Formula	Symmetry	Theory	Bulk modulus by AFQMC [GPa]	Volume by AFQMC [Å³ per atom]	Correction by AFQMC to the volume [%]
BaAlGe$_{5}$O$_{2}$N$_{7}$	#1	AFQMC on the volume (with the RPA's size correction)	110.6	13.93	-0.1